Er3Pt2 [C2/m] | r²SCAN | ρ_calc: 12.55 g cm⁻³ | energy above the convex hull of competing phases: 37 meV atom⁻¹ | density of states at the Fermi energy: 0.62 per eV per atom
InNaSe4Zn2 [I-42m] | r²SCAN | ρ_calc: 4.63 g cm⁻³ | energy above the convex hull of competing phases: 52 meV atom⁻¹ | cohesion energy: 2.94 eV/atom
silver tetrafluoroaurate [Immm] | r²SCAN | ρ_calc: 7.52 g cm⁻³ | energy above the convex hull of competing phases: 73 meV atom⁻¹ | cohesion energy: 2.85 eV/atom
BaSiZn [I4_1md] | GGA-PBE | ρ_calc: 4.77 g cm⁻³ | energy above the convex hull of competing phases: 76 meV atom⁻¹ | cohesion energy: 2.83 eV/atom | density of states at the Fermi energy: 0.30 per eV per atom